orthorhombic Cu1 Mo1 Nb1 Te4 (Pbcm, orthorhombic), temperature: 600, bands: hse06, carriers: holes, doping: 19 by AMSET without the carriers' screening of phonons (r²SCAN's bands fitted to HSE06's, with spin-orbit coupling) => rate at which polar phonons scatter holes in the pure crystal at 600 K 14.5 per ps, Seebeck coefficient with 10¹⁹ holes per cm³ at 600 K by AMSET 363 μV/K